Calculated properties

Ga2 P4 Sr3 (C2/c) by r²SCAN+U => total magnetic moment 0.00 μB/formula unit
Hf1 In4 Sc3 (Pmma) by r2SCAN => net moment per formula unit 2.62 μB
Be5Se4S (I-4) by r²SCAN+rVV10 => magnetic moment per formula unit 0.00 μB
Cu2 Se3 (Pnnm) by r²SCAN+rVV10 => magnetic moment 0.00 μB per formula unit
NiAs-type chromium antimonide (P6$_3$/mmc) by PBE (remark: other calculations of this phase find no net moment) => magnetic moment 2.84 μB per formula unit
ScGeTe4 (Cmc21) by rev-vdW-DF2 => total magnetic moment 0.00 μB/formula unit
As1 Fe3 (P6$_3$/mmc) by PBEsol => total magnetic moment 5.91 μB/formula unit
cobalt metagermanate (C2/c) by r²SCAN+rVV10 (remark: other calculations of this phase find no net moment) => M$_{tot}$ per f.u. 3.0 Bohr magnetons
Br1 Cl2 I1 Mn2 (R3m) by HSE06 (remark: other calculations of this phase find no net moment) => magnetic moment per formula unit 10.00 μB
CeIr2 (Fd-3m) by r2SCAN => net magnetic moment 0.4 μB per formula unit
trigonal barium disilicide by r²SCAN+rVV10 => total spin moment 0.00 μB per formula unit
Br1 Mn1 O1 (Pmmn) by r²SCAN+rVV10 => total magnetic moment 4.00 μB per formula unit
F1 Nd1 S1 (P4/nmm) by HSE06 (remark: other calculations of this phase find no net moment) => total magnetic moment 3.0 μB per formula unit
Hg1 Mo1 Ti2 (Fm-3m) by r2SCAN => total spin moment 0.00 μB per formula unit
Bi4 Ce3 Pd3 (I-43d) by SCAN => net moment per formula unit 0.00 μB
C1 O3 Ti1 (C2/m) by r²SCAN+U+rVV10 => total magnetic moment 0.00 μB/formula unit